Simulation summary

When Ni3Co2Ti4 (C2/m) is calculated with r2SCAN meta-GGA (remark: metallic, and in good metals electrons carry most of the heat), the K/μ is 2.99, the longitudinal sound velocity is 5.79 km s⁻¹, the transverse sound velocity is 2.79 km s⁻¹, the mean sound velocity v_m is 3.13 km s⁻¹, the Θ_D is 397 K and the minimum lattice thermal conductivity κ_min is 1.1 W m-1 K-1. We ran r2SCAN meta-GGA on RuFe4Sc (F-43m) and found that its real part of the dielectric function at 633 nm is -6.9 and its absorptive part ε_2 of the complex permittivity for 633 nm light is 34.